Calculated properties

| Compound | Symmetry | Method | Remark | Pugh's ductility index (B/G) | Longitudinal sound velocity [km/s] | S-wave velocity VS [km/s] | Mean sound velocity vm [km/s] | Debye temperature θD [K] | Amorphous limit of the lattice thermal conductivity [W/mK] |
|---|---|---|---|---|---|---|---|---|---|
| double perovskite Ba2MnWO6 | Fm-3m | r²SCAN+U | - | 1.98 | 5.57 | 3.06 | 3.42 | 423 | 1.1 |
| triclinic V4MnO12 | P1 | r²SCAN+U | - | 2.03 | 6.03 | 3.29 | 3.67 | 494 | 1.4 |
| triclinic Ba2Cu7As6O24 | P-1 | DFT (r2SCAN) | - | 2.10 | 5.08 | 2.74 | 3.06 | 389 | 1.1 |
| CsCr5Se8 | C2/m | DFT (r2SCAN) | - | 1.63 | 4.20 | 2.44 | 2.71 | 286 | 0.63 |
| orthorhombic Ag5PtLa6 | Cmmm | DFT (r2SCAN) | metallic, and in good metals electrons carry most of the heat | 3.77 | 3.17 | 1.40 | 1.59 | 157 | 0.37 |
| tetragonal SnNi6TeSe | I4mm | DFT (r2SCAN) | metallic, and in good metals electrons carry most of the heat | 2.32 | 4.83 | 2.53 | 2.83 | 346 | 0.93 |
| tetragonal Co4ZrGe6 | I-42m | DFT (r2SCAN) | metallic, and in good metals electrons carry most of the heat | 2.75 | 5.35 | 2.65 | 2.97 | 361 | 0.99 |
| tetragonal Mn7SiO12 | I41/acd | r²SCAN+U | - | 2.75 | 7.54 | 3.73 | 4.19 | 569 | 1.7 |